Computed values

CsTiO6I in P312 by SevenNet-l3i5 (machine-learned potential) -> volume of the unit cell (Z = 1) 162.3 Å³
AlLaO$_6$P$_2$ in R-3m, #166 by r²SCAN -> volume of the unit cell (hexagonal axes, Z = 3) 345.9 Å³
As$_3$V$_4$ in Cmcm, #63 by PBEsol -> volume of the unit cell 800.2 Å³, number of atoms in the cell 56, volume per atom 14.29 Å³
B$_7$PRu$_8$ in C2, #5 by r²SCAN -> volume of the unit cell (Z = 2) 336.0 Å³
HfVW$_2$ in Cmmm, #65 by PBEsol -> volume of the unit cell (Z = 2) 128.1 Å³
Ba$_9$Ge$_4$O in I4/m, #87 by r²SCAN -> volume of the unit cell 1015 Å³, number of formula units Z 2
AlAsIn$_2$P$_2$ in I-4m2, #119 by PET-OMAD-S (machine-learned potential) -> volume of the unit cell 293.5 Å³, number of formula units Z 2
CuRuZr$_4$ in Cmmm, #65 by PBEsol -> volume of the unit cell 223.1 Å³, number of atoms in the cell 12, volume per atom 18.60 Å³
MgPd$_3$ in Pmmn, #59 by EAM (force field) -> volume of the unit cell (8 atoms) 129.7 Å³
C15 Al$_2$Sc by PBE -> volume of the unit cell 436.9 Å³, number of atoms in the cell 24, volume per atom 18.21 Å³
Ag$_5$Cd$_4$Ga$_9$Te$_{20}$ in R3, #146 by r2SCAN+rVV10 -> volume of the unit cell (hexagonal axes, 114 atoms) 3493 Å³
filled skutterudite CeFe4P12 in Im-3 by MS2 -> volume of the unit cell 464.8 Å³, number of formula units Z 2
bcc Ta by PBE -> volume of the unit cell 36.38 Å³, number of atoms in the cell 2
In$_3$Na$_7$Se$_8$ in P-1, #2 by r2SCAN+rVV10 -> volume of the unit cell (Z = 2) 928.1 Å³
CaSc2Se4 in Fd-3m by r2SCAN+rVV10 -> volume of the unit cell (56 atoms) 1517 Å³
YNbO4 in I41/amd by r²SCAN -> volume of the unit cell 349.7 Å³, number of atoms in the cell 24, volume per atom 14.57 Å³
MgO$_3$Zn$_2$ in P6$_3$mc, #186 by PET-MAD-S 1.6 (machine-learned potential) -> volume of the unit cell 141.6 Å³, number of atoms in the cell 12, volume per atom 11.80 Å³
BaAuAs in P63/mmc by r2SCAN+rVV10 -> volume of the unit cell 162.1 Å³, number of formula units Z 2
Fe$_3$Pd$_3$Pt$_2$ in R-3m, #166 by EAM (force field) (remark: not the ground state) -> volume of the unit cell (hexagonal axes, 24 atoms) 316.9 Å³, volume per atom 13.20 Å³
TaOF3 in I-4 by r²SCAN -> volume of the unit cell 544.8 Å³, number of atoms in the cell 40
AgAl$_2$CuTe$_4$ in I-42m, #121 by PET-OMat-S (machine-learned potential) -> volume of the unit cell (16 atoms) 474.4 Å³, volume per atom 29.65 Å³
AuBiCa in F-43m, #216 by r2SCAN+D3(BJ) -> volume of the unit cell 324.2 Å³, number of atoms in the cell 12, volume per atom 27.02 Å³
HfGeSn4N8 in Pm by SCAN -> volume of the unit cell 223.1 Å³, number of formula units Z 1
Ni$_7$Sc$_3$Si$_4$ in C2/m, #12 by r²SCAN -> volume of the unit cell 368.8 Å³, number of atoms in the cell 28
CdZnTeSe in R3m by r2SCAN+rVV10 -> volume of the unit cell (hexagonal axes) 338.9 Å³, number of formula units Z 3
ScPt2Zn2 in P4/mmm by HSE06 -> volume of the unit cell 85.23 Å³, number of atoms in the cell 5
N-wollastonite (NO$_2$SiY) in C2/c, #15 by r²SCAN -> volume of the unit cell (60 atoms) 777.6 Å³
CoFe$_7$ in P2/m, #10 by r²SCAN -> volume of the unit cell (8 atoms) 92.64 Å³, volume per atom 11.58 Å³
pyrite-type O$_2$Ru by vdW-DF2 -> volume of the unit cell (Z = 4) 124.0 Å³
PbNb15N20 in Cm by r²SCAN -> volume of the unit cell (Z = 2) 842.4 Å³
orthorhombic CoMnSi in Pnma, #62 by r²SCAN -> volume of the unit cell (Z = 4) 144.0 Å³
ClDyO$_3$Ti in C2/m, #12 by r²SCAN -> volume of the unit cell (24 atoms) 356.4 Å³